Q: What does r2SCAN give for O5STi (space group Pnma)?
A: The depth of the self-trapped electron's level is 0.87 eV, the electron self-trapping energy is 0.41 eV and the depth of the level of an electron self-trapped on Ti is 0.87 eV.

Task: estimate the r2SCAN result for Li8TlPb2BiO12 (space group C2).
Answer: depth of the self-trapped electron's level 1.36 eV and electron self-trapping energy 0.22 eV